Calculated properties

When Br6ReV [P42/m, No. 84] is calculated with r2SCAN+U+rVV10, the ρ_calc is 4.95 g/cm3 and the E_compound − E_competing phases is 42 meV/atom.

We ran DFT (r2SCAN) on Ba2CaF6 [Immm, No. 71] and found that its ρ_calc is 4.51 g/cm3, its E_compound − E_competing phases is 43 meV/atom and its cohesive energy (E_coh) is 5.43 eV per atom.

We ran DFT (r2SCAN) on CaCu3Zn2 [P6/mmm, No. 191] and found that its ρ_calc is 6.41 g/cm3, its E_compound − E_competing phases is 0 meV/atom, its cohesive energy (E_coh) is 2.98 eV per atom and its total DOS at the Fermi energy is 0.35 per eV per atom.

We ran DFT (r2SCAN) on H6Na3Rh [P21/c, No. 14] and found that its ρ_calc is 2.78 g/cm3, its E_compound − E_competing phases is 21 meV/atom and its cohesive energy (E_coh) is 2.66 eV per atom.

When C3LiN5Na4 [I4mm, No. 107] is calculated with DFT (r2SCAN), the ρ_calc is 2.11 g/cm3, the E_compound − E_competing phases is 39 meV/atom and the cohesive energy (E_coh) is 4.61 eV per atom.

When B7CY2 [Pmc21, No. 26] is calculated with DFT (r2SCAN), the ρ_calc is 4.51 g/cm3, the E_compound − E_competing phases is 56 meV/atom, the cohesive energy (E_coh) is 6.49 eV per atom and the total DOS at the Fermi energy is 0.11 per eV per atom.

When CsO8ScW2 [P-3m1, No. 164] is calculated with DFT (r2SCAN), the ρ_calc is 4.65 g/cm3 and the cohesive energy (E_coh) is 6.32 eV per atom.

We ran DFT (r2SCAN) on AuNTh [P4/nmm, No. 129] and found that its ρ_calc is 12.07 g/cm3, its E_compound − E_competing phases is -10 meV/atom, its cohesive energy (E_coh) is 6.14 eV per atom and its total DOS at the Fermi energy is 0.03 per eV per atom.

When CoKS2 [C2/c, No. 15] is calculated with DFT (r2SCAN), the ρ_calc is 2.80 g/cm3 and the cohesive energy (E_coh) is 3.69 eV per atom.

When BrCs2H [Pmma, No. 51] is calculated with r2SCAN+rVV10, the ρ_calc is 4.26 g/cm3, the E_compound − E_competing phases is 31 meV/atom and the cohesive energy (E_coh) is 2.49 eV per atom.

We ran r2SCAN+rVV10 on lead metaantimonate [P-31m, No. 162] and found that its ρ_calc is 6.95 g/cm3, its E_compound − E_competing phases is -64 meV/atom and its cohesive energy (E_coh) is 4.47 eV per atom.

We ran DFT (r2SCAN) on Ga2Li3Ni [P-3m1, No. 164] and found that its ρ_calc is 4.57 g/cm3, its cohesive energy (E_coh) is 2.84 eV per atom and its total DOS at the Fermi energy is 0.31 per eV per atom.

When SiICl [P21/m] is calculated with r2SCAN+rVV10, the ρ_calc is 3.25 g/cm3, the E_compound − E_competing phases is 63 meV/atom and the cohesive energy (E_coh) is 3.26 eV per atom.

We ran DFT (r2SCAN) on full-Heusler Co2GeSc and found that its ρ_calc is 7.43 g/cm3, its cohesive energy (E_coh) is 4.75 eV per atom and its total DOS at the Fermi energy is 0.23 per eV per atom.

When NiO4PTl [Pna21, No. 33] is calculated with r2SCAN+U, the ρ_calc is 5.85 g/cm3 and the E_compound − E_competing phases is 34 meV/atom.

When NaCu2Ti2Te4 [R3m] (no spin) is calculated with DFT (r2SCAN), the ρ_calc is 6.02 g/cm3, the cohesive energy (E_coh) is 3.50 eV per atom and the total DOS at the Fermi energy is 0.75 per eV per atom.

When CaCu2Sn [Fm-3m, No. 225] is calculated with DFT (r2SCAN), the ρ_calc is 6.57 g/cm3, the E_compound − E_competing phases is 167 meV/atom, the cohesive energy (E_coh) is 3.49 eV per atom and the total DOS at the Fermi energy is 0.23 per eV per atom.

We ran DFT (r2SCAN) on Bi4Ca5Sr3 [P4mm, No. 99] and found that its ρ_calc is 5.08 g/cm3 and its cohesive energy (E_coh) is 3.06 eV per atom.

We ran r2SCAN+U on ferrous oxide [C2/c, No. 15] and found that its ρ_calc is 5.79 g/cm3 and its E_compound − E_competing phases is 14 meV/atom. Measurements on FeO (wüstite, NaCl type, Fm-3m) find a density of 5.7 g/cm³ (iron-deficient Fe1-xO).

When SbCl3·H2O [P21/m, No. 11] is calculated with r2SCAN+D4, the ρ_calc is 2.93 g/cm3.

We ran DFT (r2SCAN) on AgAlTe2 [I-42d] and found that its ρ_calc is 5.27 g/cm3, its E_compound − E_competing phases is -49 meV/atom and its cohesive energy (E_coh) is 3.19 eV per atom.

We ran r2SCAN+rVV10 on silver tetraiodomercurate(II) [I-42m, No. 121] and found that its ρ_calc is 6.00 g/cm3, its E_compound − E_competing phases is 8 meV/atom and its cohesive energy (E_coh) is 2.13 eV per atom. When Ag2HgI4 (α (tetragonal)) is measured, the density is 6.02 g/cm³.

We ran r2SCAN+rVV10 on Ba3O5Tl4 [R3m, No. 160] and found that its ρ_calc is 8.37 g/cm3 and its cohesive energy (E_coh) is 4.27 eV per atom.

When BeH3K [R3m, No. 160] is calculated with DFT (r2SCAN), the ρ_calc is 1.20 g/cm3 and the cohesive energy (E_coh) is 2.50 eV per atom.

We ran DFT (PBE) on LaEuAl2O6 [R32] and found that its ρ_calc is 6.70 g/cm3, its E_compound − E_competing phases is 13 meV/atom, its cohesive energy (E_coh) is 6.28 eV per atom and its total DOS at the Fermi energy is 0.53 per eV per atom.

When YNbN2I2 [C2/m] is calculated with r2SCAN+rVV10, the ρ_calc is 5.15 g/cm3 and the cohesive energy (E_coh) is 5.36 eV per atom.

We ran DFT (r2SCAN) on SrPt2Al2 [P4/nmm] and found that its ρ_calc is 8.94 g/cm3, its cohesive energy (E_coh) is 5.13 eV per atom and its total DOS at the Fermi energy is 0.47 per eV per atom.

When BiKSe2 [Fdd2, No. 43] is calculated with r2SCAN+rVV10, the ρ_calc is 5.32 g/cm3, the E_compound − E_competing phases is 64 meV/atom and the cohesive energy (E_coh) is 3.08 eV per atom.

When NbO6V2 [C2/m, No. 12] is calculated with DFT (r2SCAN), the ρ_calc is 5.09 g/cm3, the cohesive energy (E_coh) is 6.40 eV per atom and the total DOS at the Fermi energy is 0.26 per eV per atom.

We ran DFT (r2SCAN) on Rb2PtS2 [Immm] and found that its ρ_calc is 5.41 g/cm3, its E_compound − E_competing phases is -101 meV/atom and its cohesive energy (E_coh) is 3.72 eV per atom.

We ran DFT (r2SCAN) on CeAgAl3 [I4mm] and found that its ρ_calc is 5.30 g/cm3, its E_compound − E_competing phases is -23 meV/atom, its cohesive energy (E_coh) is 3.95 eV per atom and its total DOS at the Fermi energy is 0.29 per eV per atom.

We ran r2SCAN+rVV10 on spinel CdLu2Se4 and found that its ρ_calc is 6.80 g/cm3, its E_compound − E_competing phases is -5 meV/atom and its cohesive energy (E_coh) is 4.75 eV per atom. Measurements on it find a density of 6.76 g/cm³ (spinel, X-ray density).